Simulation summary

trigonal Ra3Cm2MoO9 (P-3m1)
functional: DFT-r2SCAN
separation of the two highest valence bands in the VBM spin channel: 0.00 eV